Computed values

Within r2SCAN meta-GGA, amorphous La–Hf–O (21.8 at.% La, 15.2 at.% Hf and 63 at.% O) (remark: a learned potential made the glass) is found to have a static dielectric constant of 23.376.
Within r2SCAN meta-GGA, amorphous Si–O–N (38.8 at.% Si, 28.1 at.% O and 33 at.% N) (remark: a learned potential made the glass) is found to have a static dielectric constant of 6.76.
Within r2SCAN meta-GGA, amorphous Ge21S79 (remark: a learned potential made the glass) is found to have a static dielectric constant of 5.339.
Within r2SCAN meta-GGA, amorphous SiN:H (62 at.% Si, 32 at.% N and 6 at.% H, 2.383 g/cc) (remark: a learned potential made the glass) is found to have a static dielectric constant of 13.147.